{"compound": "SnSb2", "space_group": "#129", "method": "r2SCAN+rVV10, from the optical spectrum", "plasma frequency of the conduction electrons [eV]": 7.90}